Simulation summary

We ran r2SCAN+rVV10 on Cs2CeI6 (Fm-3m) and found that its energy above hull is 0.0 meV/atom, its cohesive energy is 3.20 eV/atom, its density is 4.70 g/cm³ and its formation energy with spin-orbit coupling is -1.575 eV/atom.
We ran r2SCAN+D3(BJ) on a 2D form of Hf3TiS4Se4 (Pm) (1L nanosheet) and found that its cleavage energy is 0.35 J/m².
When Pd5AgBi (P4/mmm) is calculated with r²SCAN, the unscreened plasma energy of free electrons is 5.35 eV, the least unscreened plasma energy over polarisations is 5.02 eV, the plasmonic quality −ε1/ε2 at 633 nm is 0.44, the sunlight absorbed by an opaque piece is 34 %, the daylight through a 10 nm film is 25 % and the width of hyperbolic range is 0.00 eV.
We ran HSE on Na2Li2Cu6Mg2As4S13 (I222) and found that its net magnetic moment is 0.00 μB per atom.
When Sr4Fe4O11 (Cmmm) is calculated with r2SCAN+U, the mean electron effective mass is 1.30 electron masses.
When tetragonal tungsten bronze Sr3Nb5O15 is calculated with r²SCAN, the states at the Fermi level per eV per atom of its element (Sr 4d) is 0.009, the states at the Fermi level per eV per atom of its element (Nb 4d) is 0.46 and the states at the Fermi level per eV per atom of its element (O 2p) is 0.015.
We ran r²SCAN on Y2Co3NiAs4 (P-4m2) and found that its electrons per atom (filled shells, Y 4d) is 2.2, its electrons per atom (filled shells, Co 3d) is 8.0, its band centre from the Fermi level (filled shells, Co 3d) is -1.99 eV, its electrons per atom (filled shells, Ni 3d) is 8.9, its band centre from the Fermi level (filled shells, Ni 3d) is -2.07 eV and its electrons per atom (filled shells, As 4s) is 1.6.
When Mg2CdZnS4 (I-42m) is calculated with r²SCAN, the electron Frohlich coupling is 0.752, the electron polaron binding is 33 meV, the electron polaron mass is 0.27 m_e, the hole Frohlich coupling is 1.69, the hole polaron binding is 75 meV and the mean longitudinal polar phonon is 44 meV.
We ran PBEsol+DMFT on TiFe2Co5 (I4/mmm) and found that its largest lasting moment of a d shell in the paramagnet is 2.411 μB and its largest instantaneous moment of a d shell is 2.678 μB.
We ran r²SCAN on Zr2Rh2Ag (P4/mbm) and found that its states at the Fermi level is 0.61 per eV per atom.
When CaPbHgO2Cl2 (Cm) is calculated with HLE17, the hole mass (harmonic mean over directions) is 1.830 m_e.
We ran r²SCAN on YMgCu2Ge2 (P-3m1) and found that its formation energy is -0.50 eV per atom.
We ran r²SCAN on Sr8Rh2Pd (P-1) and found that its shear modulus is 9.4 GPa, its Young's modulus is 24.2 GPa, its Poisson ratio is 0.28, its density is 3.80 g/cm³, its hydrostatic bulk modulus is 17.5 GPa and its universal anisotropy index is 0.56.
When Fe3Ru (P4/mmm) is calculated with r²SCAN, the formation energy is 0.02 eV per atom.
We ran r²SCAN on Ni2IrGa (F-43m) and found that its states at Fermi level with spin-orbit coupling is 1.22 per eV per atom.
When N_O (site 1 of 2) in FeSO4F (C2/c) (1 in every 16 substituted) is calculated with B3PW91 (remark: not the ground state), the calculated widest gap near the Fermi level is 2.639 eV, the calculated gap between filled and empty levels is 2.639 eV, the net spin moment of the cell is 19 μB and the largest spin moment on one atom is 4.289 μB.